DFT results

| Compound | Symmetry | Functional | Result |
|---|---|---|---|
| Hf4CrN5 | I4/m | SevenNet-l3i5 (machine-learned potential) | volume of the unit cell (20 atoms) 228.3 Å³ |
| tetragonal FeV5 | No. 123 | TM | unit-cell volume (Z = 1) 75.66 Å³; volume per atom 12.61 Å³ |
| orthorhombic ZnPdY | No. 62 | r²SCAN | cell volume V 232.8 Å³; number of atoms in the cell 12 |
| C15 Co2Hf | No. 227 | r²SCAN+D4 | unit cell volume 325.2 Å³; number of formula units Z 8; volume per atom 13.55 Å³ |